PBEsol+U run on Sr4TiRuO8 (Cmmm) finished: electronic permittivity = 5.44, ionic permittivity = 23.4, refractive index = 2.33, birefringence = 0.077, reflectance below the gap = 0.160, electronic polarisability = 26.9 Å³ per formula unit
r2SCAN+rVV10 run on a-Ta–Zr–Ti–O (13.4 at.% Ta, 11.8 at.% Zr, 5.9 at.% Ti and 68.9 at.% O) (remark: a learned potential made the glass; this method failed its lab check; its conductivities tend to be low) finished: Allen-Feldman thermal conductivity (600 K) = 1.03 W/(m K)